1. TiCaP2O8 (C2/m): SevenNet-l3i5 (machine-learned potential) volume of the unit cell 305.3 Å³, number of formula units Z 2
2. NiNaGe (P2_13): DFT (r2SCAN) volume of the unit cell (Z = 4) 242.2 Å³, volume per atom 20.18 Å³